Calculated properties

ensemble Monte Carlo (on r2SCAN's valleys corrected by HSE06) run on Ba3Sn2O7 [I4/mmm, No. 139] (remark: still rising where the simulation ends) finished: maximum electron drift velocity (T = 600 K) = 1.398 10⁷ cm/s